Simulation summary

According to r2SCAN+rVV10, BOF in Cm, No. 8 (remark: elastically unstable) has a stiffness matrix element C46 of -2.2 GPa.